Task: estimate the r2SCAN result for Ca4AuBi (space group P21/m).
Answer: interband imaginary permittivity ε″ at 0.5 eV 42, interband imaginary permittivity ε″ at 0.75 eV 33, interband imaginary permittivity ε″ at 1 eV 23, interband imaginary permittivity ε″ at 1.25 eV 22, interband imaginary permittivity ε″ at 1.5 eV 19 and interband imaginary permittivity ε″ at 2 eV 11